Calculated properties

PrIn2Cl5 (Pnma, no. 62) was studied in r2SCAN+rVV10, where its Pr root mean square displacement (1D RMSD) at 0 K equals 0.040 Å, its In root mean square displacement (1D RMSD) at 0 K equals 0.058 Å and its Cl root mean square displacement (1D RMSD) at 0 K equals 0.065 Å. La3GaO (P4/mmm, no. 123) was studied in r2SCAN, where its shear modulus μ equals 20.9 GPa, its tensile modulus equals 55.9 GPa, its Poisson's ratio σ equals 0.34, its density equals 6.84 g/cm³, its hydrostatic bulk modulus equals 55.6 GPa and its universal anisotropy index A^U equals 2.2. Within r2SCAN, CuGa5O8 (F-43m, no. 216) (T = 600 K) is found to have a lattice thermal conductivity (k_L) of 2.1 W/mK, an isotopically pure lattice thermal conductivity of 2.1 W/mK, a lattice thermal conductivity κ_L for 100 nm grains of 1.8 W/mK, a thermal diffusivity of the lattice of 0.57 mm²/s, a constant-volume volumetric heat capacity ρc_v of 3.73 MJ/(m³ K) and an anharmonic linewidth/frequency (heat-capacity-weighted, %) of 6.2. Within r2SCAN, Hf2WRu5B2 (P4/mbm, no. 127) is found to have a Re ε_r at 633 nm wavelength of 21 and an ε_2 at 633 nm of 38. Within r2SCAN+rVV10, ZnMnGa4Se8 (P-4) (at 600 K) is found to have a grain-interior phonon thermal conductivity parallel to a at 100 nm grain size of 1.9 W/mK, a κ_L ∥ b (within one 100 nm grain) of 1.9 W/mK and a grain-interior phonon thermal conductivity parallel to c at 100 nm grain size of 2.4 W/mK. La2MgZn3Ge4 (P-4m2, no. 115) was studied in r2SCAN, where its density of states at the Fermi energy equals 0.31 per eV per atom. Within r2SCAN+rVV10, the (001) surface of KBaHgS2F (Pmmn) is found to have a γ_surf of 0.25 J/m2. AlNbO4 (Pnc2) was studied in SevenNet-0 (machine-learned potential), where its wavenumber of the lowest-lying optical phonon at the Brillouin zone centre (negative if imaginary) equals 119.3 1/cm. NdCuAl3 (I4mm, no. 107) was studied in r2SCAN, where its high-energy cut-off of the phonon spectrum equals 44 meV. Within r2SCAN+rVV10, K2ThCl8 (C2/m, no. 12) is found to have a DOS-weighted average of E − E_VBM over occupied Cl 3p states of -1.36 eV. Within r2SCAN+SOC, MoSeS (P-6m2) (remark: The undoped crystal's own electrons and holes change the coefficient by 10 μV/K or more up to 10¹⁸ per cm³ at 600 K and up to 10¹⁹ at 900 K, and the second set's often at heavier doping and lower temperature too. Those values hang on the gap, and on giving electrons and holes the same relaxation time. r2SCAN usually makes a gap too narrow. HSE06 gives these bands a gap of 0.97 eV) is found to have a Seebeck coefficient S (undoped, DOS scattering, 900 K) of -97 uV/K. Within r2SCAN, Sc3Co2Cu (P4/mmm, no. 123) is found to have a mean atomic volume of 16.1 Å3/atom. Within r2SCAN+SOC, conduction-band electrons in Sr2SnSeS3 (Ama2, no. 40) is found to have a thermopower at 300 K for a doping level of 1e+18 cm⁻³ of -401 uV/K, a thermopower at 300 K for a doping level of 1e+19 cm⁻³ of -212 uV/K, a thermopower at 300 K for a doping level of 1e+20 cm⁻³ of -84 uV/K and a thermopower at 300 K for a doping level of 1e+21 cm⁻³ of -56 uV/K. Ru5IrNi3 (P31m, no. 157) was studied in PBEsol, where its wavenumber of the lowest-lying optical phonon at the Brillouin zone centre (negative if imaginary) equals 113.0 1/cm. Within r2SCAN+rVV10, C16H19 (P-1, no. 2) is found to have a mean atomic volume of 8.2 Å3/atom. Within PBEsol, stannite-type Cu2ZnSiTe4 is found to have a mean atomic volume of 26.0 Å3/atom.